Computed values

DFT (r2SCAN) gives oxygen in an interstitial position in Zn2Sn2As3N (C2, monoclinic) a binding energy of one added O atom of 1.13 eV, a volume that one added O atom takes up of 9.7 Å³ and a change of the cell's net moment with one O atom added of 0.00 μB.
r2SCAN with HSE06 band edges predicts that a platinum vacancy in Sr3ZnPtO6 (R-3c, rhombohedral) (remark: further charges may be stable) has a unpaired electrons (charge +2) of 0.00, a unpaired electrons (charge 0) of 0.00, a unpaired electrons (charge -3) of 1 and a unpaired electrons (charge -4) of 0.00.
r2SCAN+U gives Nb3V3O8 (P21/m) a theoretical band gap of 0.90 eV.
DFT (r2SCAN) gives Ba2Pd2Ga3 (C2/m, monoclinic) (remark: metallic, and in good metals electrons carry most of the heat) a bulk over shear modulus of 2.62, a longitudinal sound speed of 3.60 km/s, a transverse sound speed of 1.81 km/s, a mean sound speed of 2.03 km/s, a Debye temperature of 210 K and a minimum lattice thermal conductivity of 0.48 W/(m K).
DFT (r2SCAN) gives La5Zn2Ga (I4/mcm, tetragonal) an energy of formation of -0.33 eV/atom.
r2SCAN with HSE06 band edges gives the lithium self-interstitial in Li3NbO4 (trilithium niobate) (I-43m, cubic) (remark: further charges may be stable) an emission width at 300 K (hole capture at charge 0) of 0.70 eV.
N12 gives Pt3RhCu2Al6 (I4mm, tetragonal) (-1% equibiaxial strain in (001)) a volume of 13.6 Å³/atom.
DFT (r2SCAN) predicts that BaFe2OS2 (Pmmn, orthorhombic) has a distance to the next valence band of its spin of 0.00 eV.
r2SCAN+rVV10 predicts that Zr4AsTe5 (C2/m, monoclinic) has a states at the Fermi level of 0.37 per eV per atom.
DFT (r2SCAN) predicts that VFeCo (I4mm, tetragonal) has a permittivity at 633 nm (ε1) of 6.8 and a permittivity at 633 nm (ε2) of 27.
PBEsol+DMFT gives LaCrO4 (lanthanum chromate(V)) (I4_1/a, tetragonal) (cell parameters taken from LaMoO4) a largest lasting moment of a d shell in the paramagnet of 0.954 μB, a largest instantaneous moment of a d shell of 1.807 μB and a mass enhancement of the quasiparticles of 2.141.
r2SCAN+rVV10 gives Pb2AsI (R-3m, rhombohedral) an energy of formation of -0.37 eV/atom.
DFT-LDA gives the (111) surface of ErMgHg2 (Fm-3m) a surface energy of 1.20 J/m2.
a learned potential predicts that non-crystalline Ga12Ge14Se74 has a density of 4.181 g/cm³, a number density of 32.711 atoms/nm³ and a mean coordination of 2.579.
PBEsol+DMFT predicts that Ca2NiPtGa (Cm, monoclinic) has a largest lasting moment of a d shell in the paramagnet of 0.037 μB, a largest instantaneous moment of a d shell of 0.931 μB and a mass enhancement of the quasiparticles of 1.087.
DFT (r2SCAN) predicts that Y3Cu2Ag4 (C2/m, monoclinic) has an elastic constant (C11) of 89.8 GPa, an elastic constant (C12) of 77.3 GPa, an elastic constant (C13) of 60.8 GPa, an elastic constant (C22) of 114 GPa, an elastic constant (C23) of 76.1 GPa and an elastic constant (C33) of 86.8 GPa.
r2SCAN+rVV10 shifted to the HSE06 gap gives (H3O)2HfF6 (C2/c, monoclinic) an onset of direct absorption at 1 per μm of 9.63 eV, a theoretical onset above band gap of 0.00 eV, an onset of direct absorption at 10 per μm of 9.99 eV, a direct absorption at 589 nm of 0.00 per μm and an efficiency of an ideal solar cell 0.5 μm thick by direct absorption of 0.0 %.
DFT (PBEsol) predicts that CeZnIn (P63/mmc) (+0.75% biaxial strain in the (11-20) plane) has a spin polarisation near the Fermi level of 57.27 %, a largest spin moment on one atom of 0.679 μB, an energy relative to the unstrained cell of 0.945 meV/atom and a mean in-plane stress, positive in tension of 0.829 GPa.
r2SCAN+rVV10 predicts that C28H8F10S4 (P-1, triclinic) has a nearest neighbours (C–H) of 1.08 Å, a nearest neighbours (C–F) of 1.33 Å, a nearest neighbours (C–C) of 1.38 Å and a nearest neighbours (C–S) of 1.72 Å.
DFT (r2SCAN) predicts that UHO (F-43m, cubic) has a theoretical whole band gap of the insulating spin of 4.37 eV.
SevenNet-l3i5 (machine-learned potential) gives Cs3SbF6 (R3, rhombohedral) a lowest optical phonon at the zone centre (negative if imaginary) of 54.10 cm⁻¹.
DFT (r2SCAN) predicts that Cs3K2NaAs2 (C2/m, monoclinic) (remark: doubtful: the cell and its end members may not have kept one structure) has an energy of mixing from Cs3Na3As2 and Cs3K3As2 in the R-3m structure of -15.04 meV/atom.
hybrid DFT (HSE06) gives the nitrogen–tantalum complex (N_{i}–Ta_{Hf}) in baddeleyite-type hafnium(IV) oxide (remark: Ta_Hf–N_i can rearrange into a lower defect) a net spin moment (charge +4) of 0 μB, a net spin moment (charge +3) of 1 μB, a net spin moment (charge +2) of 0 μB, a net spin moment (charge 0) of 0 μB and a net spin moment (charge -3) of 1 μB.
r2SCAN+rVV10 shifted to the HSE06 gap predicts that Rb3SmP2S8 (P2_1, monoclinic) has a refractive index at long wavelengths of 2.09, an electronic permittivity of 4.36, a refractive index at 589 nm of 2.16, a birefringence at long wavelengths of 0.061, a birefringence at 589 nm of 0.075 and a Abbe number of 20.